monoclinic Nb2NiSe2S4 (space group C2/m) | r2SCAN+rVV10 | density of states at the Fermi energy: 0.15 per eV per atom
orthorhombic KCe2S6 (space group Immm) | r2SCAN+rVV10 | density of states at the Fermi energy: 0.52 per eV per atom
monoclinic Sc3Zn7Ga4 (space group C2/m) | r2SCAN meta-GGA | density of states at the Fermi energy: 0.30 per eV per atom
monoclinic La6Sn2AsTe3 (space group C2/m) | r2SCAN+rVV10 | density of states at the Fermi energy: 0.24 per eV per atom
orthorhombic BiInO4 (space group Cmmm) | r2SCAN meta-GGA | density of states at the Fermi energy: 0.014 per eV per atom
monoclinic Zr6B2CS3 (space group C2/m) | r2SCAN meta-GGA | density of states at the Fermi energy: 0.34 per eV per atom
Y8Cu (space group P-62m) | r2SCAN meta-GGA | density of states at the Fermi energy: 0.51 per eV per atom
orthorhombic RbKPdAs (space group Ama2) | r2SCAN+rVV10 | density of states at the Fermi energy: 0.31 per eV per atom
CaPtP2 (space group P2/m) | r2SCAN meta-GGA | density of states at the Fermi energy: 0.081 per eV per atom
tetragonal YPt8 (space group I4/mmm) | r2SCAN meta-GGA | density of states at the Fermi energy: 1.07 per eV per atom
monoclinic Y3Ni4In7 (space group C2/m) | r2SCAN meta-GGA | density of states at the Fermi energy: 0.48 per eV per atom
orthorhombic BaSrAgGe3 (space group Fmmm) | r2SCAN meta-GGA | density of states at the Fermi energy: 0.14 per eV per atom
orthorhombic Nb3GaN (space group Cmcm) | r2SCAN meta-GGA | density of states at the Fermi energy: 0.45 per eV per atom
monoclinic LuRuGa2 (space group P2_1/m) | r2SCAN meta-GGA | density of states at the Fermi energy: 0.43 per eV per atom
CaMgAgSn2 (space group I-4m2) | r2SCAN meta-GGA | density of states at the Fermi energy: 0.21 per eV per atom
monoclinic Sc3Co2Ga7 (space group P2/m) | r2SCAN meta-GGA | density of states at the Fermi energy: 0.45 per eV per atom
Sc2ZrAu4Zn2 (space group Amm2) | r2SCAN meta-GGA | density of states at the Fermi energy: 0.60 per eV per atom
tetragonal Ru2AlB2 (space group I4/mmm) | r2SCAN meta-GGA | density of states at the Fermi energy: 0.27 per eV per atom
tetragonal La2RhZn7 (space group P-4m2) | r2SCAN meta-GGA | density of states at the Fermi energy: 0.57 per eV per atom
SrCaRhP (space group Amm2) | r2SCAN meta-GGA | density of states at the Fermi energy: 0.19 per eV per atom
monoclinic TiTa8Nb2 (space group C2/m) | r2SCAN meta-GGA | density of states at the Fermi energy: 1.35 per eV per atom
CaLaPd2 (space group Amm2) | r2SCAN meta-GGA | density of states at the Fermi energy: 0.55 per eV per atom
orthorhombic BaNiSi3 (space group Cmcm) | r2SCAN meta-GGA | density of states at the Fermi energy: 0.37 per eV per atom
Hf4PN3 (space group P63/mmc) | r2SCAN meta-GGA | density of states at the Fermi energy: 0.17 per eV per atom